Calculated properties

Crystal & Space group & System & Functional & Remark & Result \\
\hline
PON & I212121, #24 & - & r2SCAN & - & calculated band gap 5.81 eV \\
KGeIO6 & P312, #149 & - & HSE06 & - & static permittivity 6.8 \\
Ni2InSbO6 & R3 & - & r2SCAN+U & - & elastic constant (C15) -3.1 GPa \\
AgTlBr2Cl2 & Cm & - & PET-OMat-S+D3(BJ) (machine-learned potential) & - & shear modulus (Hill average) 8.01 GPa; Young's modulus (Hill average) 21.06 GPa; Poisson's ratio (Hill average) 0.314 \\
InGeO3 & P-31m, #162 & - & Boltzmann equation in r2SCAN & - & share of the lattice thermal conductivity that is tunnelling between modes at 300 K by the Boltzmann equation in r2SCAN 1.35 %; ratio of the best direction's lattice thermal conductivity to the worst's at 300 K by the Boltzmann equation in r2SCAN 1.85; lattice thermal conductivity in r2SCAN at 300 K in the worst direction 12.7 W/(m K); mean width of the phonons, as a share of their frequency, at 300 K by the Boltzmann equation in r2SCAN 1.11 %; mean lattice thermal conductivity at 300 K by the Boltzmann equation in r2SCAN 19.90 W/(m K) \\
ZnIn2Bi & R3m, #160 & - & r2SCAN+rVV10 & - & band centre from the Fermi level (filled shells, Bi 6s) -10.79 eV; electrons per atom (filled shells, Bi 6p) 3.2; band centre from the Fermi level (filled shells, Bi 6p) -2.75 eV \\
melt-quenched amorphous O0.625Al0.25Hf0.125 & - & Co interstitial, average over sites & HSE06 & this method failed its lab check; a learned potential made the glass & transition level above valence band (+3/+2) 0.95 eV; transition level below conduction band (+3/+2) 4.78 eV; transition level above valence band (+2/+1) 3.48 eV; transition level below conduction band (+2/+1) 2.25 eV; transition level above valence band (+1/0) 4.54 eV; transition level below conduction band (+1/0) 1.19 eV \\
fluorite CaF2(110)/hexagonal MoN(10-10) stack & - & - & r2SCAN+rVV10 & an idealized interface; this method failed its lab check & inverse interface capacitance with frozen ions 3.4 m²/F; added equivalent oxide thickness with frozen ions 1.2 Å \\
interface between Sc(0001) and CrB-type NbB(010) & - & - & r2SCAN+rVV10 & - & work of separation 3.92 J/m²; work of adhesion (at most twice the metal's surface energy) 3.00 J/m²; contact angle 0 degrees; spacing 2.05 Å \\
CsRbFeF6 & I-4m2, #119 & - & r2SCAN+U & - & distance to the next valence band of its spin 1.35 eV; distance to the valence top of the other spin 1.23 eV \\
RbRhAs & P4/nmm, #129 & - & r2SCAN+rVV10 & - & calculated band gap 0.00 eV \\
Zr2RuPtSb2 & I-42d & electrons & r2SCAN + spin-orbit coupling & The undoped crystal's own electrons and holes change the coefficient by 10 μV/K or more up to 10¹⁸ per cm³ at 900 K, and the second set's often at heavier doping and lower temperature too. Those values hang on the gap, and on giving electrons and holes the same relaxation time. HSE06 gives these bands a gap of 1.59 eV & highest power factor over relaxation time (300 K) 10 ×10¹⁰ W/(m K² s); highest power factor over relaxation time (600 K) 30 ×10¹⁰ W/(m K² s); highest power factor over relaxation time (900 K) 46 ×10¹⁰ W/(m K² s) \\